First-principles data

Compound & Space group & Method & Remark & Total spin moment [μB/formula unit] \\
\hline
Li$_{3}$Ti$_{8}$B$_{18}$ & P-6m2, #187 & r2SCAN+rVV10 & - & 0.00 \\
FeN$_{4}$ & P-1, #2 & r2SCAN & - & 0.01 \\
SrLaNiRuO$_{6}$ & Pc, #7 & r2SCAN & - & 0.00 \\
ErCuS2 & P3m1 & rev-vdW-DF2 & 4f moments left out & 0.00 \\